With a learned potential, harmonic, at constant volume, on a structure that the potential relaxed and DFT didn't, we obtain for sodium fluoroberyllate (Na2BeF4) in Ama2, no. 40 (element: Na) a harmonic heat capacity at 298 K by a learned potential of 137.9 J/(mol K).